* Sc5Si2Sb2 [Cmce]: r2SCAN+rVV10 density 4.54 g/cm³, energy above competing phases -29 meV/atom, cohesive energy 5.03 eV/atom, states at Fermi level 0.73 per eV per atom